First-principles data

PET-MAD-S 1.6+D3(BJ) (machine-learned potential) gives Bi3SbS6 (space group #160) a unit cell volume (hexagonal axes, 30 atoms) of 763.3 Å³.

r2SCAN+rVV10 gives TlBiSb (space group #44) a unit cell volume of 380.0 Å³ and a number of atoms in the cell of 12.

SevenNet-0 (machine-learned potential) gives zinc metagermanate (space group #12) a unit cell volume of 234.2 Å³ and a number of formula units Z of 4.

r²SCAN predicts that Tl2RuF6 (space group #12) has a unit cell volume of 293.0 Å³ and a number of formula units Z of 2.

r²SCAN predicts that NbTiN2 (space group P4/mmm) has a unit cell volume of 40.73 Å³ and a number of atoms in the cell of 4.

SevenNet-l3i5 (machine-learned potential) predicts that Li6AsO5I (space group F-43m) has a unit cell volume (52 atoms) of 655.2 Å³.

r2SCAN+rVV10 gives C10H12AgN7O3 (space group #2) a unit cell volume of 631.0 Å³ and a number of atoms in the cell of 66.

GGA-PBEsol gives Ag2YGaGeO6 (space group #5) a unit cell volume of 309.0 Å³ and a number of formula units Z of 2.

HSE12s predicts that Cd2CuInSe4 (space group #8) has a unit cell volume (Z = 2) of 431.3 Å³.

PET-OMat-S (machine-learned potential) gives Ca2AgGa (space group P4/mmm) a unit cell volume (Z = 1) of 101.5 Å³.

SevenNet-l3i5 (machine-learned potential) gives Sr2Cu (space group #139) a unit cell volume of 212.4 Å³ and a number of formula units Z of 2.

r²SCAN predicts that L12 TaRh3 has a unit cell volume (Z = 1) of 57.68 Å³.